KMgHF2 (Pmma) was studied in the Bethe-Salpeter equation (on r²SCAN's bands), where its binding energy of the lowest singlet exciton by the Bethe-Salpeter equation equals 1.289 eV, its height of the first bright exciton above the lowest singlet equals 0.000 meV, its separation of the lowest singlet from the first that isn't dark equals 0.000 meV, its total oscillator strength of the first bright exciton equals 5.79 per nm³, its best-polarised oscillator strength of the first bright exciton equals 17.4 per nm³ and its height of the lowest singlet exciton above the lowest triplet equals 666.4 meV.
ZnTiNb₂O₈ (#3) was studied in the Bethe-Salpeter equation (on r²SCAN's bands), where its binding energy of the lowest singlet exciton by the Bethe-Salpeter equation equals 0.564 eV, its height of the lowest singlet exciton above the lowest triplet equals 18.5 meV, its best-polarised oscillator strength of the first bright exciton equals 1.1 per nm³, its total oscillator strength of the first bright exciton equals 0.38 per nm³, its separation of the lowest singlet from the first that isn't dark equals 0.000 meV and its height of the first bright exciton above the lowest singlet equals 146 meV.
Within the Bethe-Salpeter equation (on r²SCAN's bands), Ba₄YBi₂TaO₁₂ (#8) is found to have a binding energy of the lowest singlet exciton by the Bethe-Salpeter equation of 0.445 eV, a height of the lowest singlet exciton above the lowest triplet of 172.1 meV, a best-polarised oscillator strength of the first bright exciton of 2.7 per nm³, a total oscillator strength of the first bright exciton of 0.88 per nm³, a separation of the lowest singlet from the first that isn't dark of 0.000 meV and a separation of the first bright exciton from the lowest singlet of 0.000 meV.
Within the Bethe-Salpeter equation (on r²SCAN's bands), RbZnBrCl2 (Pnma) (gap: G0W0) is found to have a binding energy of the lowest singlet exciton by the Bethe-Salpeter equation of 0.925 eV, a height of the first bright exciton above the lowest singlet of 0.000 meV, a separation of the lowest singlet from the first that isn't dark of 0.000 meV, a total oscillator strength of the first bright exciton of 0.59 per nm³, a best-polarised oscillator strength of the first bright exciton of 1.8 per nm³ and a height of the lowest singlet exciton above the lowest triplet of 244.8 meV.